Simulation summary

r2SCAN + SOC predicts that LaAgOTe (space group P4/nmm) has an undoped Seebeck coefficient α at 900 K (scattering rate ∝ DOS) of 916 μV/K.
r2SCAN, against HSE06's band edges predicts that the Ag interstitial in LuGG garnet has a donor ionisation energy (E_C − E_D) of 0.72 eV, an acceptor ionisation energy (E_A − E_V) of 4.49 eV and a min(E_T − E_V, E_C − E_T) for the deepest defect level of 1.32 eV.
r2SCAN+U+rVV10 shifted to the HSE06 gap gives Rb3FeBr5 (space group Ibam) a n_a(589 nm) of 1.75, a refractive index at 589 nm for light polarized along b of 1.74 and a refractive index n in the crystallographic c direction at λ = 589 nm of 1.76.
HSE predicts that RuIn2 (space group P4/mmm) has a theoretical bandgap energy of 0.0 eV.
r2SCAN+rVV10 predicts that Pb2ZnO2Br2 (space group C2/m) has a lead 6s occupation number per atom of 1.8, a centre of gravity of the occupied Pb 6s states with respect to the top of the valence band of -6.05 eV, a lead 6p occupation number per atom of 1.1, a centre of gravity of the occupied Pb 6p states with respect to the top of the valence band of -2.93 eV, a zinc 3d occupation number per atom of 9.9 and a centre of gravity of the occupied Zn 3d states with respect to the top of the valence band of -5.76 eV.
r²SCAN gives LaInTeO6 (space group P312) an electron density-of-states effective mass of 0.52 m0, a N_C (300 K) of 9.5e+18 per cm³, a gap to the next-higher conduction band of 1.72 eV, a hole eff. mass of 4.8 m0, a hole DOS effective mass of 12 m0 and an effective density of states for holes at T = 300 K of 1.1e+21 per cm³.
HSE gives ZrNbV4 (space group F-43m) an average DOS within approximately ±0.2 eV of the Fermi level of 1.449 states/eV per atom.
r²SCAN gives Pr2InGe2 (space group P4/mbm) an electron-phonon coupling strength of 0.51, a relative contribution of the three lowest phonon branches to λ of 19 %, a SC transition temperature with 4f magnetism ignored of 0.92 K, a T_c (anisotropic gap, no 4f moments) of 1.0 K, a McMillan estimate of T_c with the 4f electrons treated as non-magnetic of 1.1 K and a superconducting transition temperature from the Allen–Dynes equation without 4f moments of 1.1 K.